First-principles data

cesium manganese iron fluoride (Cs3Mn2FeF9) (space group P6_3/mmc, hexagonal) by r²SCAN -> net moment per formula unit 0.00 μB
Fe-Co-Pt compound FeCoPt (space group P3m1, trigonal) by LDA (remark: another spin order may be lower) -> net moment per formula unit 4.59 μB
O24 Ru4 Sr8 Te1 W1 (space group P2/m, monoclinic) by r²SCAN -> net moment per formula unit 0.00 μB
rhodium silicide (Rh3Si) (space group I4/mcm, tetragonal) by r²SCAN -> net moment per formula unit 0.00 μB
indium manganese tin sulfide (In2MnSnS4) (space group I-42m, tetragonal) by PBEsol -> net moment per formula unit 0.00 μB
Po2 S3 (space group Pnma, orthorhombic) by r2SCAN+rVV10 -> net moment per formula unit 0.00 μB
Y-Cu-Ga compound YCu3Ga2 (space group P6/mmm, hexagonal) by r²SCAN -> net moment per formula unit 0.00 μB
Ag1 Bi2 I3 O2 (space group P2_1/m, monoclinic) by r2SCAN+rVV10 -> net moment per formula unit 0.00 μB
CsMoCl4 (space group Amm2) by r2SCAN+U -> net moment per formula unit 0.00 μB
P1 S1 U1 (space group Imma, orthorhombic) by r²SCAN (remark: the magnetic order is undecided) -> net moment per formula unit 2.60 μB
titanium tantalum carbide (TiTa4C5) (space group I4/mmm, tetragonal) by r²SCAN -> net moment per formula unit 0.00 μB
Mg3 Mn3 Se4 Te2 (space group P3m1, trigonal) by AM05+U+SOC (remark: not the ground state) -> net moment per formula unit 15.0 μB
Sc-Ni compound ScNi (space group Pnma, orthorhombic) by PBE -> net moment per formula unit 0.00 μB
Sc-Mn-Rh compound ScMnRh2 (space group P4/mmm, tetragonal) by r2SCAN+SOC -> net moment per formula unit 4.44 μB
indium gallium phosphide (In3GaP4) (space group P-43m, cubic) by r²SCAN -> net moment per formula unit 0.00 μB
Cl2 N2 S3 (space group P1, triclinic) by r2SCAN+D4 -> net moment per formula unit 0.00 μB